We ran DFT-r2SCAN on tetragonal Pd2Zr2Sc (P4/mbm, #127) and found that its shear modulus is 34.8 GPa, its E-modulus is 95.6 GPa, its Poisson's ratio is 0.37, its density is 7.38 g/cm^3, its bulk modulus of elasticity is 126 GPa and its universal anisotropy factor A_U is 0.67.
We ran r²SCAN+rVV10 on monoclinic PaKRb2Se4 (P2/m, #10) and found that its ⟨V_Bader⟩(Rb) is 30.0 Å3, its ⟨V_Bader⟩(K) is 20.7 Å3, its ⟨V_Bader⟩(Pa) is 20.8 Å3 and its ⟨V_Bader⟩(Se) is 41.1 Å3.
We ran DFT-r2SCAN on Mg4In4Sn (I4/mmm) and found that its zz component of the Mg electric-field-gradient tensor in its principal axis system is 0.07 ×10²¹ V/m², its (V_xx − V_yy)/V_zz at the Mg site is 0.40, its magnitude of the Mg quadrupole coupling constant is 0.324 MHz, its highest ν_NQR(Mg) is 0.094 MHz, its zz component of the In electric-field-gradient tensor in its principal axis system is 3.87 ×10²¹ V/m² and its (V_xx − V_yy)/V_zz at the In site is 0.33.
When electron carriers in monoclinic Ga2Cu2Te3Se (C2, #5) is calculated with HSE06 + spin-orbit coupling, the Seebeck coefficient at 300 K and a carrier concentration of 1e+18 cm⁻³ is -228 μV/K, the Seebeck coefficient at 300 K and a carrier concentration of 1e+19 cm⁻³ is -114 μV/K and the Seebeck coefficient at 300 K and a carrier concentration of 1e+20 cm⁻³ is -66 μV/K.
When a neutral P interstitial in Y3PS2 (P-3m1) (24-atom cell) is calculated with DFT-r2SCAN, the density of states within about 0.4 eV of the Fermi energy is 0.252 states/eV per atom.
When orthorhombic MgCs2SiS4 (Fddd, #70) is calculated with r²SCAN+rVV10, the energy above the convex hull is 27 meV atom⁻¹, the cohesive energy (E_coh) is 3.98 eV/atom and the density is 3.03 g/cm^3.
We ran DFT-r2SCAN on the (0001) hexagonal PbCuDy surface (P63mc, #186) (Cu termination above Pb) and found that its E_vac − E_F is 4.78 eV.
We ran DFT-r2SCAN on tetragonal AlPt7Si2 (I4/mmm, #139) and found that its number of 5d electrons per platinum atom in filled states is 9.0, its E_F-referenced center of mass of the occupied Pt 5d partial DOS is -3.83 eV, its number of 3p electrons per aluminum atom in filled states is 2.1, its E_F-referenced center of mass of the occupied Al 3p partial DOS is -4.80 eV, its number of 3p electrons per silicon atom in filled states is 2.8 and its E_F-referenced center of mass of the occupied Si 3p partial DOS is -5.47 eV.